DFT results

At the PBEsol level, Y2BiO2 [I4/mmm] (+3.6% uniaxial strain along [100]) (remark: doubtful) shows an energy relative to the unstrained structure of 6.263 meV atom⁻¹.
According to EAM (force field), Ti4CuAl [P4/mmm] (+0.75% biaxial strain in the (110) plane) has an energy relative to the unstrained structure of 0.631 meV atom⁻¹ and an avg. in-plane stress (+ = tension) of 0.810 GPa.
At the PET-OMat-S (machine-learned potential) level, LiNbCoAl [F-43m] (-2.4% uniaxial strain along [110]) shows an energy relative to the unstrained structure of 5.668 meV atom⁻¹ and a σ_uniaxial (tensile > 0) of -5.630 GPa.
At the PET-OMat-S (machine-learned potential) level, stannite copper cadmium tin sulfide (-0.5% uniaxial strain along [110]) shows an energy relative to the unstrained structure of 0.121 meV atom⁻¹ and a σ_uniaxial (tensile > 0) of -0.358 GPa.
At the r2SCAN level, CsBrF2 [Pnnm] (+0.5% biaxial strain in the (010) plane) shows an energy relative to the unstrained structure of 0.091 meV atom⁻¹ and an avg. in-plane stress (+ = tension) of 0.104 GPa.
According to PBEsol, HgHfCl6 [R-3] (+4.5% uniaxial strain along [0001]) has an energy relative to the unstrained structure of 5.344 meV atom⁻¹ and a σ_uniaxial (tensile > 0) of 1.533 GPa.
According to r2SCAN, SiGe3O8 [P-4] (+2.4% biaxial strain in the (001) plane) has an energy relative to the unstrained structure of 2.136 meV atom⁻¹ and an avg. in-plane stress (+ = tension) of 0.919 GPa.
According to PBEsol, Li2AlGaI8 [C2] (+1.5% uniaxial strain along [001]) has an energy relative to the unstrained structure of 0.134 meV atom⁻¹ and a σ_uniaxial (tensile > 0) of 0.073 GPa.
According to r2SCAN, Ge5SSe2Te2 [R3m] (+2% biaxial strain in the (0001) plane) has an energy relative to the unstrained structure of 5.542 meV atom⁻¹ and an avg. in-plane stress (+ = tension) of 1.802 GPa.
According to r2SCAN, NaScPb2O6 [R3] (-0.5% biaxial strain in the (10-10) plane) has an energy relative to the unstrained structure of 0.383 meV atom⁻¹ and an avg. in-plane stress (+ = tension) of -0.929 GPa.
At the PBEsol level, MgZnS2 [I-42d] (+3% uniaxial strain along [110]) shows an energy relative to the unstrained structure of 3.578 meV atom⁻¹ and a σ_uniaxial (tensile > 0) of 1.821 GPa.
At the PET-OMat-S (machine-learned potential) level, MnFe3Co3Pt [P4mm] (-1% biaxial strain in the (001) plane) (remark: not the ground state) shows an energy relative to the unstrained structure of 0.951 meV atom⁻¹ and an avg. in-plane stress (+ = tension) of -1.277 GPa.
According to PBEsol, wolframite-type indium tantalate (-0.5% biaxial strain in the (001) plane) has an energy relative to the unstrained structure of 0.547 meV atom⁻¹ and an avg. in-plane stress (+ = tension) of -1.458 GPa.
According to rev-vdW-DF2, Nb3TeI7 [P3m1] (+1.6% uniaxial strain along [11-20], other dimensions held) has an energy relative to the unstrained structure of 1.894 meV atom⁻¹ and a σ_uniaxial (tensile > 0) of 1.277 GPa.
According to PBEsol, chalcopyrite silver aluminum selenide (+2% uniaxial strain along [001]) has an energy relative to the unstrained structure of 0.920 meV atom⁻¹ and a σ_uniaxial (tensile > 0) of 0.630 GPa.
According to PET-OMAD-S (machine-learned potential), indium bismuthide [P-6m2] (+2% uniaxial strain along [0001], other dimensions held) (remark: doubtful: it relaxed to a cell whose proportions differ from the given one's by over 8%) has an energy relative to the unstrained structure of 2.131 meV atom⁻¹ and a σ_uniaxial (tensile > 0) of 1.179 GPa.
According to PBEsol, Ba2In7Sn [P-4m2] (-1% uniaxial strain along [110]) has an energy relative to the unstrained structure of 0.477 meV atom⁻¹ and a σ_uniaxial (tensile > 0) of -0.501 GPa.
At the r2SCAN level, distrontium germanide [Fm-3m] (-0.5% uniaxial strain along [111]) shows an energy relative to the unstrained structure of 0.143 meV atom⁻¹ and a σ_uniaxial (tensile > 0) of -0.188 GPa.
According to PBEsol, CaZnP [C2/m] (+3% uniaxial strain along [010]) has an energy relative to the unstrained structure of 3.862 meV atom⁻¹ and a σ_uniaxial (tensile > 0) of 1.937 GPa.
At the r2SCAN level, Hf3PbO8 [Immm] (-2% biaxial strain in the (001) plane) shows an energy relative to the unstrained structure of 17.87 meV atom⁻¹ and an avg. in-plane stress (+ = tension) of -11.56 GPa.
At the r2SCAN level, Rh6PdCu [C2/m] (+1.5% biaxial strain in the (001) plane, other dimensions held) (remark: doubtful) shows an energy relative to the unstrained structure of 10.70 meV atom⁻¹.
According to r2SCAN, MgCdO2 [R3m] (+1.2% biaxial strain in the (0001) plane) has an energy relative to the unstrained structure of 2.003 meV atom⁻¹ and an avg. in-plane stress (+ = tension) of 2.028 GPa.
According to Tersoff (force field), zincblende SiGe (+2.4% uniaxial strain along [001]) has an energy relative to the unstrained structure of 4.139 meV atom⁻¹ and a σ_uniaxial (tensile > 0) of 2.621 GPa.
At the PBEsol level, CsBe4P3 [P4/mmm] (+1% uniaxial strain along [100]) shows an energy relative to the unstrained structure of 0.720 meV atom⁻¹ and a σ_uniaxial (tensile > 0) of 1.423 GPa.